DFT results

formula, symmetry, theory, result
Ce2SeCl2, R-3m, r2SCAN+rVV10, nearest neighbours (Ce–Cl) 2.91 Å; nearest neighbours (Ce–Se) 2.94 Å
Ni6GaAl5, Cmmm, r2SCAN meta-GGA, nearest neighbours (Ni–Al) 2.47 Å; nearest neighbours (Ni–Ga) 2.48 Å
RhPd2Sb4, C2/m, r2SCAN meta-GGA, nearest neighbours (Pd–Sb) 2.66 Å; nearest neighbours (Rh–Sb) 2.66 Å
Cs4AgCd3F12, I4/mmm, r2SCAN meta-GGA, nearest neighbours (Ag–F) 2.10 Å; nearest neighbours (Cd–F) 2.20 Å; nearest neighbours (Cs–F) 3.15 Å
Pd3Pt4, Immm, r2SCAN meta-GGA, nearest neighbours (Pd–Pt) 2.76 Å; nearest neighbours (Pd–Pd) 2.77 Å; nearest neighbours (Pt–Pt) 2.77 Å
LaAuSnS, R-3m, r2SCAN+rVV10, nearest neighbours (Au–Sn) 2.71 Å; nearest neighbours (La–S) 2.80 Å
CaAg3Cl6, P-1, r2SCAN+rVV10, nearest neighbours (Ag–Cl) 2.52 Å; nearest neighbours (Ca–Cl) 2.70 Å
FeCoRhIr, Pmmm, r2SCAN meta-GGA, nearest neighbours (Co–Rh) 2.59 Å; nearest neighbours (Fe–Ir) 2.59 Å
Ti2Cr4C3As3, C2/c, r2SCAN meta-GGA, nearest neighbours (Cr–C) 2.08 Å; nearest neighbours (Ti–C) 2.15 Å; nearest neighbours (Cr–As) 2.54 Å
Rh3Au2In8, Cmmm, r2SCAN meta-GGA, nearest neighbours (Rh–In) 2.73 Å; nearest neighbours (Au–In) 2.79 Å
KTlAgI3, P2_1/m, r2SCAN+rVV10, nearest neighbours (Ag–I) 2.86 Å; nearest neighbours (Tl–I) 3.41 Å; nearest neighbours (K–I) 3.42 Å
K2CaCeO4, P2/m, r2SCAN meta-GGA, nearest neighbours (Ce–O) 2.20 Å; nearest neighbours (Ca–O) 2.38 Å; nearest neighbours (K–O) 2.71 Å
NH4In(HPO3)2, P6_3mc, r2SCAN+rVV10, nearest neighbours (N–H) 1.02 Å; nearest neighbours (H–P) 1.40 Å; nearest neighbours (P–O) 1.52 Å; nearest neighbours (In–O) 2.11 Å
Pd5CuZn6, Cmmm, r2SCAN meta-GGA, nearest neighbours (Pd–Zn) 2.60 Å; nearest neighbours (Cu–Zn) 2.63 Å
KCaUCl6, P-31c, r2SCAN+U, nearest neighbours (Ca–Cl) 2.74 Å; nearest neighbours (U–Cl) 2.78 Å; nearest neighbours (K–Cl) 3.17 Å
rhodium diarsenide, Pnnm, r2SCAN meta-GGA, nearest neighbours (Rh–As) 2.45 Å